DFT results

When Zr3MoTi4Si8 (space group Pmm2) is calculated with revPBE, the unit cell volume (16 atoms) is 262.8 Å³.

We ran hybrid DFT (HSE06) on Al$_{3}$GaP$_{2}$As$_{2}$ (space group Amm2) and found that its conventional cell volume is 346.9 Å³ and its number of formula units Z is 2.

When VAs$_{2}$ (space group C2/m) is calculated with DFT (r2SCAN), the cell volume V is 192.2 Å³, the number of atoms in the cell is 12 and the volume per atom is 16.02 Å³.

We ran DFT (r2SCAN) on SrIr$_{2}$GeSi (space group P4/nmm) and found that its cell volume V is 180.9 Å³ and its number of atoms in the cell is 10.

We ran r²SCAN+D3(BJ) on Mo$_{3}$S$_{4}$Se$_{2}$ (space group Cm) and found that its unit-cell volume (Z = 2) is 335.9 Å³.

When Ta$_{7}$C (space group P6$_{3}$/mmc) is calculated with DFT (r2SCAN), the unit cell volume is 270.4 Å³ and the number of formula units Z is 2.

We ran r²SCAN+rVV10 on NaAgFe$_{2}$Se$_{4}$ (space group I$\bar{4}$) and found that its unit cell volume is 394.6 Å³ and its number of atoms in the cell is 16.

When Sb$_{2}$Se$_{3}$S (space group Cm) is calculated with rVV10, the volume of the conventional unit cell is 662.2 Å³ and the number of formula units Z is 4.